First-principles data

cubic GaB$_{3}$N$_{4}$ (P$\bar{4}$3m)
functional: BEEF-vdW
Vickers hardness (empirical estimate): 34.92 GPa
longitudinal speed of sound in a polycrystal: 11.57 km/s
transverse speed of sound in a polycrystal: 7.171 km/s
elastic Debye temperature: 1214 K

Sc$_{0.6}$Si$_{0.4}$O$_{1.7}$/4H-SiC insulator-semiconductor interface
functional: r2SCAN with hybrid band edges
remark: a learned potential made the glass; this method failed a lab check: barrier for electrons
electron barrier: 1.41 eV

tetragonal Hf$_{2}$Pt$_{2}$GaBi (I$\bar{4}$2d)
functional: r²SCAN
shear modulus: 60.5 GPa
Young's modulus: 159 GPa
Poisson ratio: 0.31
density: 13.5 g/cm³
hydrostatic bulk modulus: 142 GPa
universal anisotropy index: 0.18

rhombohedral Li$_{4}$TaNb$_{3}$O$_{12}$ (R3), electrons
functional: HSE06 with spin–orbit coupling
Seebeck coefficient at 600 K (doping 1e+18 per cm³): -794 μV/K
Seebeck coefficient at 600 K (doping 1e+19 per cm³): -596 μV/K
Seebeck coefficient at 600 K (doping 1e+20 per cm³): -398 μV/K
Seebeck coefficient at 600 K (doping 1e+21 per cm³): -204 μV/K

trigonal K$_{3}$NaMoWO$_{8}$ (P3m1)
functional: HSE06
calculated smallest direct gap: 6.361 eV

orthorhombic Nb$_{6}$PtC$_{4}$ (Cmcm)
functional: r²SCAN
colour CIELAB (L*): 77
colour CIELAB (a*): -2
colour CIELAB (b*): 3
colour CIELAB (C*): 4

orthorhombic Na$_{2}$CuH$_{3}$ (Cmce), Sm on the Na site, Wyckoff position 8f (0, 0.05, 0.15)
functional: r2SCAN with HSE06 band edges
unpaired electrons outside 4f shells (charge +2): 0.00
unpaired electrons outside 4f shells (charge +1): 1
unpaired electrons outside 4f shells (charge -1): 1
unpaired electrons outside 4f shells (charge -2): 0.00

tetragonal Cs$_{2}$RbScF$_{6}$ (I4/m)
functional: r²SCAN
quadrupole coupling size (Rb): 0.863 MHz
highest NQR line (Rb): 0.432 MHz
field gradient Vzz (Sc): 0.124 ×10²¹ V/m²
field gradient's asymmetry (Sc): 0.00
quadrupole coupling size (Sc): 0.659 MHz
highest NQR line (Sc): 0.141 MHz